First-principles data

Within LDA, Hf3ZrC2N2 in P4/mmm is found to have a volume of the unit cell (8 atoms) of 93.52 Å³.
Within WC, tetragonal niobium arsenide in I41md is found to have a conventional cell volume of 137.8 Å³, a number of formula units Z of 4 and a volume per atom of 17.23 Å³.
Within r2SCAN, orthorhombic NiO3Rb2 in Cmcm is found to have a volume of the conventional unit cell (Z = 4) of 469.9 Å³.
Within PET-MAD-S 1.6 (machine-learned potential), NbMoS4 in Pmn21 is found to have a unit cell volume of 225.2 Å³, a number of formula units Z of 2 and a volume per atom of 18.76 Å³.
monoclinic C13H17BCl2N2 in Cc was studied in r2SCAN+rVV10, where its unit cell volume (Z = 4) equals 1354 Å³.
Within BEEF-vdW, rhombohedral Cu2LaLuO6 in R32 is found to have a unit cell volume (hexagonal axes, Z = 3) of 347.1 Å³.
Within r2SCAN, tetragonal Cu4Ga3InLa2 in P-4m2 is found to have a volume of the conventional unit cell of 190.9 Å³, a number of formula units Z of 1 and a volume per atom of 19.09 Å³.
Within PBEsol, trigonal AgIn in P3m1 is found to have a cell volume (4 atoms) of 81.44 Å³ and a volume per atom of 20.36 Å³.
Within r2SCAN+rVV10, monoclinic Cl8Mn3 in P2 is found to have a cell volume (Z = 1) of 245.2 Å³.
Within r2SCAN, tetragonal AuCs2GaI6 in P4/mmm is found to have a cell volume V (Z = 1) of 395.6 Å³ and a volume per atom of 39.56 Å³.
orthorhombic germanium in Cmcm was studied in PET-OMat-S (machine-learned potential), where its volume of the conventional unit cell equals 191.7 Å³ and its number of atoms in the cell equals 8.
Within MS0, tetragonal In2Ni3W in P4/mmm is found to have a conventional cell volume of 85.05 Å³, a number of formula units Z of 1 and a volume per atom of 14.18 Å³.
rhombohedral CrLiSeTe in R3m was studied in r2SCAN+rVV10, where its unit cell volume (hexagonal axes, Z = 3) equals 249.5 Å³.
Within SevenNet-l3i5 (machine-learned potential), trigonal ClCs3F2 in P-3m1 is found to have a volume of the conventional unit cell of 201.0 Å³ and a number of atoms in the cell of 6.
Within r2SCAN+rVV10, AgTcCl6 in P-1 is found to have a unit cell volume of 179.0 Å³ and a number of formula units Z of 1.
Within rVV10, GaInO3 II is found to have a unit-cell volume (10 atoms) of 121.3 Å³.